DFT results

HfNb$_{3}$C$_{4}$ (space group Pm$\bar{3}$m) by DFT (r2SCAN) -> ε″ (interband, 3 eV) 9.9, ε″ (interband, 5 eV) 12
RhCu8 (space group I4/mmm) by DFT (r2SCAN) -> ε″ (interband, 3 eV) 9.8, ε″ (interband, 5 eV) 6.0
YScSb (space group I4/mmm) by r2SCAN+rVV10 -> ε″ (interband, 3 eV) 13, ε″ (interband, 5 eV) 9.6
Ti$_{2}$NbMo$_{2}$ (space group R$\bar{3}$m) by DFT (r2SCAN) -> ε″ (interband, 0.5 eV) 130, ε″ (interband, 0.75 eV) 81, ε″ (interband, 1 eV) 48, ε″ (interband, 1.25 eV) 35, ε″ (interband, 1.5 eV) 35, ε″ (interband, 2 eV) 24